Simulation summary

Crystal	Space group	Case	Functional	Result
AlGaZnSe4	I-4	at 600 K	DFT-r2SCAN	lattice thermal conductivity (a) 4.1 W/(m K); lattice thermal conductivity (b) 4.1 W/(m K); lattice thermal conductivity (c) 5.1 W/(m K)
LiSiBO4	I-4	at 300 K	DFT-r2SCAN	lattice thermal conductivity 28 W/(m K); isotopically pure lattice thermal conductivity 29 W/(m K); lattice thermal conductivity in 100 nm grains 17 W/(m K); lattice thermal diffusivity 11 mm²/s; isochoric heat capacity 2.49 MJ/(m³ K); heat capacity weighted anharmonic linewidth percent of frequency 0.83
Fe2Sr2O5	Ima2	at 300 K	r2SCAN+U	lattice thermal conductivity (a) 2.0 W/(m K); lattice thermal conductivity (b) 2.1 W/(m K); lattice thermal conductivity (c) 2.4 W/(m K)
Fe3TeO8	P2	at 600 K	r2SCAN+U	lattice thermal conductivity 5.3 W/(m K); isotopically pure lattice thermal conductivity 5.4 W/(m K); lattice thermal conductivity in 100 nm grains 4.1 W/(m K); lattice thermal diffusivity 1.5 mm²/s; isochoric heat capacity 3.66 MJ/(m³ K); heat capacity weighted anharmonic linewidth percent of frequency 2.9
NiPSe3 (nickel phosphorus triselenide)	C2/m	at 300 K	r2SCAN+rVV10	lattice thermal conductivity 7.7 W/(m K); isotopically pure lattice thermal conductivity 7.9 W/(m K); lattice thermal conductivity in 100 nm grains 4.4 W/(m K); lattice thermal diffusivity 4.4 mm²/s; isochoric heat capacity 1.76 MJ/(m³ K); heat capacity weighted anharmonic linewidth percent of frequency 1.0
rhombohedral lanthanum cobalt manganese oxide	-	at 300 K	r2SCAN+U	lattice thermal conductivity 2.3 W/(m K); isotopically pure lattice thermal conductivity 2.3 W/(m K); lattice thermal conductivity in 100 nm grains 2.1 W/(m K); lattice thermal diffusivity 0.81 mm²/s; isochoric heat capacity 2.83 MJ/(m³ K); heat capacity weighted anharmonic linewidth percent of frequency 3.3
SrZnOS (strontium zinc oxysulfide)	P63mc	at 300 K	DFT-r2SCAN	lattice thermal conductivity 5.8 W/(m K); isotopically pure lattice thermal conductivity 5.9 W/(m K); lattice thermal conductivity in 100 nm grains 3.8 W/(m K); lattice thermal diffusivity 3.0 mm²/s; isochoric heat capacity 1.91 MJ/(m³ K); heat capacity weighted anharmonic linewidth percent of frequency 1.9
Sr3TeO6 (tristrontium tellurate)	P21/c	at 600 K	DFT-r2SCAN	lattice thermal conductivity 1.3 W/(m K); isotopically pure lattice thermal conductivity 1.3 W/(m K); lattice thermal conductivity in 100 nm grains 1.2 W/(m K); lattice thermal diffusivity 0.48 mm²/s; isochoric heat capacity 2.61 MJ/(m³ K); heat capacity weighted anharmonic linewidth percent of frequency 7.4